DFT results

At the r²SCAN level, La2CuAg (Amm2) shows a formation energy of -0.18 eV atom⁻¹.

According to r²SCAN, SrAgGa₂Si (Imm2) has a formation energy of -0.38 eV atom⁻¹.

According to r²SCAN, Hf₃Zr₃Fe₈In₂ (Cm) has a formation energy of 0.04 eV atom⁻¹.

According to PET-OMAD-S (machine-learned potential), HgGaAlSeTe₃ (P1) has a formation energy of -0.36 eV atom⁻¹.